First-principles data

We ran vdW-DF2 on AlScLu2O6 (C2/m) and found that its energy of formation is -3.70 eV/atom.